* cubic PtGaSi (F-43m): r²SCAN density 9.74 g/cm³, energy above competing phases 26 meV/atom, cohesive energy 4.94 eV/atom, states at Fermi level 0.34 per eV per atom
* YMn3B2 (P6/mmm): r²SCAN density 6.21 g/cm³, cohesive energy 4.68 eV/atom, states at Fermi level 0.576 per eV per atom
* orthorhombic CaLaNi3 (Aem2): r²SCAN density 6.42 g/cm³, energy above competing phases 5 meV/atom, cohesive energy 4.20 eV/atom, states at Fermi level 0.68 per eV per atom
* tetragonal Pa2O3N (P-4m2): r²SCAN density 10.89 g/cm³, energy above competing phases -20 meV/atom, cohesive energy 7.79 eV/atom, states at Fermi level 0.36 per eV per atom
* hexagonal Fr3Sb2Cl9 (P-6m2): r2SCAN+rVV10 density 4.13 g/cm³
* tetragonal BaMnCuAs2 (P4/nmm): r²SCAN density 6.07 g/cm³, energy above competing phases 12 meV/atom, cohesive energy 3.78 eV/atom, states at Fermi level 0.29 per eV per atom
* rhombohedral LiVI3 (R3c): PBE density 4.87 g/cm³, energy above competing phases 86 meV/atom, cohesive energy 2.89 eV/atom
* O3-NaScO2 (R-3m): r²SCAN density 3.56 g/cm³, energy above competing phases -195 meV/atom, cohesive energy 5.81 eV/atom
* SrGaH5 (P21): r²SCAN density 3.66 g/cm³, energy above competing phases 76 meV/atom, cohesive energy 2.58 eV/atom
* tetragonal Al3As2Sb (I-4m2): PBEsol density 3.911 g/cm³, mean distance to the nearest neighbour 2.509 Å, lattice constant a 4.138 Å, lattice constant c 17.49 Å, mean distance from the Al site to its 4 nearest neighbours 2.532 Å
* monoclinic RbMoO3F (Cm): r²SCAN density 4.24 g/cm³, energy above competing phases 3 meV/atom, cohesive energy 5.06 eV/atom
* WTiC (R3m): PBEsol density 10.87 g/cm³, mean distance to the nearest neighbour 2.092 Å, lattice constant a 2.998 Å, lattice constant c 14.35 Å, mean distance from the Ti site to its 3 nearest neighbours 2.088 Å
* tetragonal Cs2HgGeTe4 (I-42m): r2SCAN+rVV10 density 5.76 g/cm³, cohesive energy 2.71 eV/atom
* hexagonal barium digermanide (BaGe2) (P6/mmm): r²SCAN density 5.52 g/cm³, energy above competing phases 94 meV/atom, cohesive energy 3.80 eV/atom, states at Fermi level 0.47 per eV per atom; vs expt.: BaGe2 (orthorhombic BaSi2 type, Pnma): density = 5.14 g/cm³
* rhombohedral LiGeBr3 (R3c): r²SCAN density 3.62 g/cm³, energy above competing phases 21 meV/atom, cohesive energy 2.92 eV/atom
* hexagonal Zr7Zn (P-6m2): PBEsol density 6.86 g/cm³, states at Fermi level 0.91 per eV per atom
* triclinic GaVMoO7 (P1): PBE density 1.63 g/cm³, energy above competing phases 67 meV/atom, cohesive energy 5.62 eV/atom
* hexagonal TlSnSbSe3 (P6_3): r2SCAN+rVV10 density 6.14 g/cm³, cohesive energy 3.16 eV/atom
* cubic manganese arsenide (MnAs) (Fm-3m): HSE06 density 5.83 g/cm³; vs expt.: MnAs (hexagonal, P63/mmc): density = 6.2 g/cm³ (X-ray diffraction)
* rhombohedral Cs4PtPd (R-3m): PBEsol density 5.306 g/cm³, mean distance to the nearest neighbour 3.456 Å, lattice constant a 5.686 Å, lattice constant c 27.93 Å, mean distance from the Cs site to its first shell of neighbours 3.703 Å
* BaBi2 (Fd-3m): r²SCAN density 8.39 g/cm³, energy above competing phases 135 meV/atom, cohesive energy 2.87 eV/atom, states at Fermi level 0.54 per eV per atom
* orthorhombic TlCuTiS3 (Pnma): r²SCAN density 5.36 g/cm³, energy above competing phases 0 meV/atom, cohesive energy 4.25 eV/atom
* TaVW4C3 (Cm): r²SCAN density 14.93 g/cm³, energy above competing phases 99 meV/atom, cohesive energy 7.72 eV/atom, states at Fermi level 0.42 per eV per atom
* rhombohedral Te4O9 (R-3): r2SCAN+D4 density 5.92 g/cm³, energy above competing phases -6 meV/atom; vs expt.: density = 5.9 g/cm³ (single crystal)